{"formula": "tetragonal BaAu2Ge", "sg": "I-42d", "xc": "r2SCAN+rVV10", "net magnetic moment [μB per formula unit]": 0.00}
{"formula": "L12 Fe3Ni", "sg": "Pm-3m", "xc": "LDA", "magnetic moment [μB per formula unit]": 7.56}